{"formula": "AgCuMgGeTe₄", "sg": "I4̄, #82", "xc": "DFT (r2SCAN)", "theoretical band gap E_g [eV]": 0.2}